Calculated properties

C51O (R3) by HSE06 hybrid DFT → unit cell volume (hexagonal axes) 876.7 Å³, number of formula units Z 3, volume per atom 5.620 Å³
Y<sub>4</sub>S<sub>4</sub>TeSe (C2/m, #12) by r2SCANh+SOC → unit cell volume 579.0 Å³, number of atoms in the cell 20, volume per atom 28.95 Å³
gallium monosulfide (P6<sub>3</sub>mc, #186) by SevenNet-l3i5+D3(BJ) (machine-learned potential) → unit cell volume 342.2 Å³, number of formula units Z 8
K<sub>5</sub>NaSb<sub>2</sub> (P3m1, #156) by PET-OMAD-S (machine-learned potential) → unit cell volume 318.5 Å³, number of atoms in the cell 8
SnGe<sub>3</sub>RuP<sub>4</sub> (P1, #1) by r2SCAN meta-GGA → unit cell volume 171.8 Å³, number of formula units Z 1, volume per atom 19.09 Å³
PdB (I4/mmm, #139) by r2SCAN meta-GGA → unit cell volume 107.3 Å³, number of formula units Z 4
strontium dioxide (I4/mmm, #139) by PBE+D3 → unit cell volume (6 atoms) 86.16 Å³
CdZn<sub>5</sub>Se<sub>6</sub> (R3m, #160) by r2SCAN+rVV10 → unit cell volume (hexagonal axes) 840.7 Å³, number of formula units Z 3
Pt<sub>5</sub>B<sub>4</sub> (P6<sub>3</sub>/mmc, #194) by PET-OMat-S (machine-learned potential) → unit cell volume 213.2 Å³, number of atoms in the cell 18, volume per atom 11.85 Å³
Ca2Zn2Ga (C2/c) by r2SCAN meta-GGA → unit cell volume (Z = 4) 445.0 Å³, volume per atom 22.25 Å³
MnCo5 (P4/mmm) by DFT (PBEsol) (remark: doubtful) → unit cell volume 61.57 Å³, number of atoms in the cell 6, volume per atom 10.26 Å³
KGaSSe (R3m, #160) by rVV10 → unit cell volume (hexagonal axes) 568.0 Å³, number of atoms in the cell 24